Computed values

1. InAl3Bi4 (space group Cm), on the lattice of InAl3Sb4: PBE0+SOC (remark: doubtful: the k-mesh, or the interpolation on it, may be too coarse) calculated smallest direct gap 0.434 eV
2. GaIn2Ag3 (space group Cmcm): r²SCAN absorption cross section per unit volume of a small sphere in water from 400 to 700 nm 11 μm²/μm³, absorption cross section per unit volume of a small sphere in water from 700 to 1350 nm 2.5 μm²/μm³
3. C2H6N2O (space group P2_12_12_1): HSE06 calculated Eg (direct) 6.08 eV, calculated band gap in the presence of spin-orbit coupling 6.07 eV
4. AlAu4Li3 (space group I4/mmm): r²SCAN CIE 1976 lightness 91, CIELAB a* -1, CIE b* 1, colour coordinate C* (CIELAB) 1
5. CrMn2F6 (space group P4_2/mnm): r²SCAN+U volume per atom 13 Å3/atom
6. RhGaAl (space group I4mm): r²SCAN Al-site Vzz -1.02 ×10²¹ V/m², EFG asymmetry (Al) 0.00, modulus of the aluminum nuclear quadrupole coupling e²Qq/h 3.61 MHz, frequency of the uppermost Al NQR line 1.08 MHz
7. Cr2ScK3Se6 (space group C2/m): r²SCAN shifted to the HSE06 gap index of refraction at 589 nm for light polarized perpendicular to the ab-plane 2.66, real part of the refractive index for E ∥ b at 589 nm 3.36, na(589 nm) 3.36
8. V4O3F9 (space group P1): r²SCAN+U effective DOS Nv (T = 300 K) 5.6e+20 per cm³, energy separation to the next valence band of the same spin 0.10 eV, absolute VBM↑–VBM↓ separation 2.48 eV